Calculated properties

* tetragonal HfGeSe (P4/nmm): DFT (r2SCAN) interband contribution to ε_2 at 0.5 eV 33, interband contribution to ε_2 at 0.75 eV 7.8, interband contribution to ε_2 at 1 eV 7.5, interband contribution to ε_2 at 1.25 eV 11, interband contribution to ε_2 at 1.5 eV 11, interband contribution to ε_2 at 2 eV 10
* ScHf5N6 (C2/m): DFT (r2SCAN) interband contribution to ε_2 at 0.5 eV 65, interband contribution to ε_2 at 0.75 eV 13, interband contribution to ε_2 at 1 eV 4.8, interband contribution to ε_2 at 1.25 eV 2.3, interband contribution to ε_2 at 1.5 eV 1.3, interband contribution to ε_2 at 2 eV 0.54
* orthorhombic LaNi₃B (Imma): DFT (r2SCAN) interband contribution to ε_2 at 0.5 eV 60, interband contribution to ε_2 at 0.75 eV 54, interband contribution to ε_2 at 1 eV 45, interband contribution to ε_2 at 1.25 eV 33, interband contribution to ε_2 at 1.5 eV 31, interband contribution to ε_2 at 2 eV 23
* CaCu8Zn4 (I4/mmm): DFT (r2SCAN) interband contribution to ε_2 at 3 eV 7.9, interband contribution to ε_2 at 5 eV 4.9
* LaPd2Zn4 (P42/mnm): DFT (r2SCAN) interband contribution to ε_2 at 0.5 eV 65, interband contribution to ε_2 at 0.75 eV 43, interband contribution to ε_2 at 1 eV 35, interband contribution to ε_2 at 1.25 eV 25, interband contribution to ε_2 at 1.5 eV 20, interband contribution to ε_2 at 2 eV 19
* cubic Y₆Zn₂₃ (Fm3̄m): DFT (r2SCAN) interband contribution to ε_2 at 0.5 eV 51, interband contribution to ε_2 at 0.75 eV 45, interband contribution to ε_2 at 1 eV 44, interband contribution to ε_2 at 1.25 eV 43, interband contribution to ε_2 at 1.5 eV 38, interband contribution to ε_2 at 2 eV 24
* orthorhombic Ca₂Ir₅Ga₄ (Fmmm): DFT (r2SCAN) interband contribution to ε_2 at 0.5 eV 84, interband contribution to ε_2 at 0.75 eV 56, interband contribution to ε_2 at 1 eV 46, interband contribution to ε_2 at 1.25 eV 35, interband contribution to ε_2 at 1.5 eV 22, interband contribution to ε_2 at 2 eV 13
* triclinic C₂₆H₂₂N₆S₈ (P1̄): r2SCAN+rVV10 interband contribution to ε_2 at 0.5 eV 0.42, interband contribution to ε_2 at 0.75 eV 0.33, interband contribution to ε_2 at 1 eV 0.00, interband contribution to ε_2 at 1.25 eV 0.30, interband contribution to ε_2 at 1.5 eV 5.9, interband contribution to ε_2 at 2 eV 2.8